Simulation summary

PBEsol on HSE06 bands + spin-orbit coupling predicts that holes in 2H-silicon carbide (P6<sub>3</sub>mc) has an a-axis drift mobility (300 K) of 150 cm² V⁻¹ s⁻¹ and a drift mobility μ<sub>c</sub> along c at T = 300 K of 120 cm² V⁻¹ s⁻¹. r2SCAN meta-GGA gives MgAs<sub>2</sub>O<sub>4</sub> (P4<sub>2</sub>/mbc) an electron effective mass m* of 1.10 m_e. r2SCAN+rVV10 predicts that P3<sub>2</sub>21 SiO<sub>2</sub>(10-10)/P4<sub>2</sub>/nmc ZrO<sub>2</sub>(100) has an interface separation energy of 2.43 J m-2, a shortest film–substrate distance of 1.61 Å and an interface dipole of 2.10 eV. r2SCAN meta-GGA gives Y2SiTe (I41/amd) a ρ<sub>calc</sub> of 5.03 g/cm^3, an energy above the convex hull of competing phases of 61 meV atom⁻¹, a cohesive energy of 5.04 eV/atom and an electronic density of states at the Fermi level N(E<sub>F</sub>) of 0.12 per eV per atom. r2SCAN+rVV10 gives ScCeNa<sub>2</sub>Se<sub>4</sub> (P2/m) a Sc-site V<sub>zz</sub> of 0.67 ×10²¹ V/m², a η of the EFG at Sc of 0.88, a Sc quadrupolar coupling constant C<sub>Q</sub> (absolute value) of 3.57 MHz and a maximum scandium nuclear quadrupole resonance (NQR) frequency of 0.701 MHz. r2SCAN meta-GGA gives AlZr<sub>5</sub>Sc<sub>2</sub> (Amm2) a formation energy from the elements of -0.08 eV/atom. r2SCAN+rVV10 with HSE06 band edges predicts that a Nd<sub>Zn</sub> center in ZnMgSe<sub>2</sub> (R3m) (in the growth that favours it most) has an energy of defect formation with the Fermi level at the gap centre of 1.07 eV. r2SCAN+rVV10 predicts that Ba2N (P-3m1) has an electronic density of states at the Fermi level N(E<sub>F</sub>) of 0.60 per eV per atom. r2SCAN+U predicts that V<sub>3</sub>O<sub>5</sub>F (Pm) has an average QTAIM atomic volume of V of 7.2 Å^3, an average QTAIM atomic volume of O of 11.8 Å^3 and an average QTAIM atomic volume of F of 11.0 Å^3. DFT-LDA gives WRuCoPt (Pmmm) (remark: doubtful: it includes the strain energy of another functional's geometry) a formation energy from the elements of -0.13 eV/atom. r2SCAN meta-GGA gives Ca4InGeN2 (Amm2) an unscreened Drude plasma frequency ħω_p of 2.99 eV, a minimum Drude plasma frequency over polarization directions of 0.36 eV, a position of the lowest plasmon resonance of 11.10 eV, a fraction of incident sunlight absorbed by an opaque specimen of 53 %, a light transmittance τ<sub>v</sub> of a 10 nm layer of 47 % and a hyperbolic bandwidth of 1.64 eV. DFT-LDA gives Pd<sub>6</sub>Cd<sub>2</sub>B (Fm-3m) (remark: doubtful: it includes the strain energy of another functional's geometry) a formation energy from the elements of -0.44 eV/atom. r2SCAN shifted to the HSE06 gap gives YNbPt2Sn2 (Pmn21) a n<sub>∞</sub> of 4.16, a high-frequency dielectric constant of 17.3, a real part of the complex refractive index at 589 nm of 5.55, a birefringence in the long-wavelength limit of 0.014, a birefringence Δn at 589 nm of 0.409 and a threshold energy for direct absorption of 1 per micrometer of 1.57 eV. r2SCAN+rVV10 with HSE06 band edges gives a P6<sub>3</sub>/m Si<sub>3</sub>N<sub>4</sub>(10-10)/R-3m Bi<sub>2</sub>Te<sub>2</sub>S(0001) stack a hole barrier from Si<sub>3</sub>N<sub>4</sub> into Bi<sub>2</sub>Te<sub>2</sub>S of -1.21 eV. HSE06 hybrid DFT predicts that C on N's site in ZnGa3ON3 (P1) (site 1a at 0.49 0.5 0.19) has an acceptor ionization energy (0/-1) of 0.78 eV and a (0/-1) defect level below the bottom of the conduction band of 1.83 eV. r2SCAN+rVV10 gives Pu<sub>2</sub>ThCs<sub>3</sub>Se<sub>6</sub> (C2/m) a Pu spin moment magnitude (with SOC) of 4.94 μB and a net spin magnetisation including spin-orbit coupling of 10.70 μB per formula unit.